Computed values

| formula | symmetry | case | functional | result | experiment |
|---|---|---|---|---|---|
| FrRbBr₂ | R-3m | - | r2SCAN+rVV10 | E_above_hull 34 meV per atom; mass per unit volume 4.34 g/cm^3; formation energy per atom including spin-orbit coupling -1.954 eV atom⁻¹ | - |
| Sc₃Ni₄Al₂ | C2/m | - | r2SCAN | maximum ρλ over the transport axes 23.9 ×10⁻¹⁶ Ω m² | - |
| ordered AgIn₀.₅Ga₀.₅S₂ | I-4 | electrons as charge carriers | HSE06 with spin–orbit coupling | S at carrier concentration 1e+18 cm⁻³ and T = 300 K -277 μV K⁻¹; S at carrier concentration 1e+19 cm⁻³ and T = 300 K -109 μV K⁻¹; S at carrier concentration 1e+20 cm⁻³ and T = 300 K -29 μV K⁻¹ | - |
| zircon lutetium orthovanadate | - | temperature: 300 | Boltzmann equation in r2SCAN | κ_l,avg at T = 300 K (r²SCAN) 6.8 W/(m·K); smallest eigenvalue of the κ_L tensor at 300 K (r2SCAN-BTE) 6.48 W/(m·K); ratio of maximum to minimum directional lattice thermal conductivity at 300 K from the Boltzmann transport equation with the r2SCAN functional 1.16; mean relative phonon linewidth at 300 K (BTE, r2SCAN) 2.27 %; relative coherence contribution to the lattice thermal conductivity at 300 K (BTE, r2SCAN) 5.06 % | thermal conductivity 8 W/(m K) (single crystal, along c, undoped, approximate literature average) |